Computed values

amorphous La2Si2O7, Zn on La's site / HSE06 (remark: this method missed its lab check; a learned potential made the glass; only 2 of 6 sites gave a value) / σ of the vertical level E − E$_V$ over sites, q = 0 → -1: 0.03 eV / σ of the vertical level E − E$_V$ over sites, q = -1 → 0: 0.07 eV